Computed values

Compound  Symmetry  Theory  Result
cubic gallium arsenide  -  optB88-vdW  volume of the conventional unit cell 188.6 Å³; number of atoms in the cell 8
HfZrSnS6  P3m1  PET-OMAD-S+D3(BJ) (machine-learned potential)  unit cell volume 185.4 Å³; number of atoms in the cell 9
ω-tantalum  P6/mmm  DFT-PBEsol  volume of the conventional unit cell 54.02 Å³; number of atoms in the cell 3
Zr5SiN8  R-3m  DFT-PBEsol  unit cell volume (hexagonal axes, 42 atoms) 526.7 Å³; volume per atom 12.54 Å³
KNa2AgO2  Pnnm  DFT-r2SCAN  unit cell volume 215.4 Å³; number of formula units Z 2
CaAlGeH  P3m1  DFT-PBE  cell volume (Z = 1) 71.72 Å³
Sc4TaN5  P63/mmc  DFT-r2SCAN  volume of the conventional unit cell (20 atoms) 221.2 Å³
CrCo2  P21/m  MEAM (force field)  volume of the conventional unit cell 66.95 Å³; number of formula units Z 2